Simulation summary

We ran DFT-r2SCAN on RhZnGa2 intermetallic (space group Cmcm, #63) and found that its bulk modulus is 117 GPa.
We ran DFT-r2SCAN on the lanthanum chromium oxide La2Cr3O12 (space group Fddd, #70) and found that its shear modulus is 19.6 GPa, its Young's modulus is 53.3 GPa, its Poisson ratio is 0.36, its density is 3.87 g/cm³, its hydrostatic bulk modulus is 58.8 GPa and its universal anisotropy index is 5.5.
When ThCdAsN (space group R-3m) is calculated with DFT-r2SCAN, the distance to the next valence band is 0.00 eV.
We ran DFT-r2SCAN on Mg6Ga2Al intermetallic (space group C2/m, #12) and found that its absorption of a small sphere in water (400 to 700 nm) is 5.6 μm²/μm³ and its absorption of a small sphere in water (700 to 1350 nm) is 1.6 μm²/μm³.
We ran DFT-r2SCAN on the titanium chromium phosphide TiCr5P3 (space group P21/m, #11) and found that its mean Bader charge (Ti) is 1.45 e, its mean Bader charge (Cr) is 0.64 e and its mean Bader charge (P) is -1.55 e.
When PtGe2 (space group Pnnm) is calculated with DFT-r2SCAN, the states at the Fermi level per eV per atom of its element (Pt 5d) is 0.22, the states at the Fermi level per eV per atom of its element (Ge 4s) is 0.033 and the states at the Fermi level per eV per atom of its element (Ge 4p) is 0.34.
We ran r2SCAN+U on the zinc nickel oxide ZnNi4O6 (space group Cmcm, #63) and found that its magnetic moment is 0.18 μB per atom.
When a phosphorus-for-sulfur substitution in sulvanite (Cu3VS4) is calculated with r2SCAN with HSE06 band edges, the unpaired electrons (charge 0) is 1 and the unpaired electrons (charge -1) is 0.00.
When the lanthanum copper germanide LaCuGe (space group P-6m2, #187) ((0001) plane strained biaxially by -0.75%) is calculated with DFT-HSE06 (remark: without LO-TO splitting), the highest zone-center phonon is 218 cm⁻¹.
When holes in half-Heusler ScPtBi is calculated with r2SCAN + SOC (remark: The undoped crystal's own electrons and holes change the coefficient by 10 μV/K or more up to 10¹⁹ per cm³ at 300 K, up to 10²⁰ at 600 K and up to 10²⁰ at 900 K, and the second set's often at heavier doping and lower temperature too. Those values, of which some even have their sign reversed, hang on the gap, and on giving electrons and holes the same relaxation time. HSE06 gives these bands no gap), the highest power factor over relaxation time (with a coefficient of at least 100 microvolt per K, 300 K) is 4.0 ×10¹⁰ W/(m K² s), the highest power factor over relaxation time (with a coefficient of at least 100 microvolt per K, 600 K) is 11 ×10¹⁰ W/(m K² s) and the highest power factor over relaxation time (with a coefficient of at least 100 microvolt per K, 900 K) is 22 ×10¹⁰ W/(m K² s).
We ran r2SCAN+U on V(CO3)2 (space group P21/c, #14) (absolute temperature 600 K) and found that its lattice thermal conductivity (a) is 2.6 W/(m K), its lattice thermal conductivity (b) is 0.99 W/(m K) and its lattice thermal conductivity (c) is 2.3 W/(m K).
When TbCoGeH2 (space group P63/mmc, #194) is calculated with DFT-r2SCAN, the phonon-limited resistivity at 300 K along the best direction in r2SCAN is 34.42 μΩ cm, the ratio of the highest to the lowest resistivity by direction in r2SCAN is 1.45, the phonon-limited resistivity at 77 K by Ziman's formula in r2SCAN is 6.20 μΩ cm, the rise of the phonon-limited resistivity with temperature at 300 K in r2SCAN is 0.376 % per K, the Drude lifetime of the electrons at 300 K in r2SCAN is 7.1 fs and the plasma energy in r2SCAN is 4.24 eV.
When KGaH3BP2O10 (space group C2/c, #15) is calculated with DFT-r2SCAN, the energy above hull is 0.0 meV/atom, the cohesive energy is 5.00 eV/atom and the density is 3.10 g/cm³.
When YAu2Ga3 intermetallic (space group P6/mmm, #191) (lattice parameters set to YRh2Ga3 values) is calculated with DFT-PBEsol (remark: doubtful), the resistivity times mean free path, ρλ (along c) is 16.38 10⁻¹⁶ Ω m².
We ran DFT-r2SCAN on CoFeN2 (space group R3m) and found that its bulk modulus is 135 GPa.
We ran DFT-r2SCAN on Mg3PtO2(BO3)2 (space group C2/m, #12) and found that its nearest neighbours (B–O) is 1.34 Å, its nearest neighbours (Pt–O) is 2.02 Å and its nearest neighbours (Mg–O) is 2.03 Å.
We ran isotropic Eliashberg theory in r2SCAN on Ca3Tl4 intermetallic (space group R-3, #148) and found that its superconducting temperature by isotropic Eliashberg theory in r2SCAN is 1.2 K.
When MgAg4Sn intermetallic (space group F-43m, #216) (lattice parameters set to MgCu4Sn values) is calculated with DFT-PBEsol, the lowest optical phonon at the zone centre (negative if imaginary) is -108.2 cm⁻¹.
We ran DFT-r2SCAN on Ca2Pt4ZnSn3 intermetallic (space group P-4m2, #115) and found that its quadrupole coupling size (Zn) is 1.55 MHz and its highest NQR line (Zn) is 0.464 MHz.
We ran DFT-r2SCAN on Ag3ZnAl4 intermetallic (space group Immm, #71) and found that its field gradient Vzz (Zn) is 8.34 ×10²¹ V/m², its field gradient's asymmetry (Zn) is 0.65, its quadrupole coupling size (Zn) is 24.6 MHz, its highest NQR line (Zn) is 6.89 MHz, its field gradient Vzz (Al) is -1.03 ×10²¹ V/m² and its field gradient's asymmetry (Al) is 0.31.
When Ba13Sn8Si6As22 (space group I-42m, #121) is calculated with DFT-HSE06, the calculated least direct gap is 1.27 eV, the calculated band gap with spin-orbit coupling is 1.15 eV and the calculated least direct gap with spin-orbit coupling is 1.23 eV.
When ZrW intermetallic (space group R-3m, #166) is calculated with DFT-r2SCAN (remark: the magnetic order is undecided), the largest atomic moment is 0.34 μB, the magnetisation is 0.03 T, the size of the spin polarisation at Fermi level is 4 % and the lead of parallel spins over the best other order is 0.0 meV per magnetic atom.
We ran r2SCAN+rVV10 on C10H7Cl2NO (space group P-1, #2) and found that its electrons per atom (filled shells, C 2p) is 2.7, its band centre from the valence band top (filled shells, C 2p) is -5.45 eV, its electrons per atom (filled shells, H 1s) is 0.7, its band centre from the valence band top (filled shells, H 1s) is -5.92 eV, its electrons per atom (filled shells, O 2p) is 4.1 and its band centre from the valence band top (filled shells, O 2p) is -4.73 eV.
When Y2Zn3Ga2 intermetallic (space group C2/m, #12) is calculated with DFT-r2SCAN, the permittivity at 633 nm (ε1) is -0.84 and the permittivity at 633 nm (ε2) is 21.
When the iridium palladium arsenide IrPdAs (space group P4/nmm, #129) is calculated with DFT-r2SCAN (remark: metallic, and in good metals electrons carry most of the heat), the bulk over shear modulus is 5.86, the longitudinal sound speed is 4.10 km/s, the transverse sound speed is 1.53 km/s, the mean sound speed is 1.73 km/s, the Debye temperature is 205 K and the minimum lattice thermal conductivity is 0.63 W/(m K).
We ran DFT-r2SCAN on MoIrGa (space group I4mm) and found that its formation energy is -0.30 eV per atom.
We ran the study of a defect (r2SCAN, against HSE06's band edges) on a nickel-for-silicon substitution in Mg2Si2As3P (space group C2, #5) and found that its defect's formation energy in mid-gap, under the growth that favours it is 2.18 eV and its defect's formation energy in mid-gap on its cheapest site, under the growth that favours it is 2.18 eV.
We ran DFT-r2SCAN on the yttrium zinc molybdenum oxide YZn2MoO6 (space group P21/c, #14) and found that its largest atomic moment is 0.36 μB, its magnetisation is 0.00 T and its lead of parallel spins over the best other order is -1 meV per magnetic atom.
When NH4NbO(C2O4)2·4H2O (space group P21/m) is calculated with r2SCAN + SOC, the valence spin splitting is 0.00 meV, the valence spin splitting coefficient α is 0.00 eV Å, the conduction spin splitting is 0.00 meV and the conduction spin splitting coefficient α is 0.00 eV Å.
When the zirconium nickel silicide ZrNiSi2 (space group P4/nmm, #129) is calculated with DFT-PBEsol, the lowest optical phonon at the zone centre (negative if imaginary) is 148.1 cm⁻¹, the resistivity from phonons at 300 K (in the basal plane) is 19.91 μΩ cm, the resistivity from phonons at 300 K (along c) is 35.48 μΩ cm, the electron-phonon coupling constant λ is 0.275 and the electrons' mean free path at 300 K is 6.774 nm.
We ran r2SCAN+U+rVV10 on the cesium bismuth manganese chloride CsBiMnCl6 (space group P312, #149) and found that its formation energy is -1.58 eV per atom.
We ran DFT-PBEsol on Y3Co2Ni (space group P4/mmm) and found that its transverse speed of sound in a polycrystal is 2.493 km/s and its elastic Debye temperature is 315.8 K.